At the r2SCAN+rVV10 level, rock-salt potassium bromide (Fm-3m, cubic) shows a volume of the unit cell of 279.8 Å³ and a number of atoms in the cell of 8.
According to r²SCAN, HfTaSnC (P-3m1, trigonal) has a volume of the unit cell of 131.7 Å³ and a number of formula units Z of 2.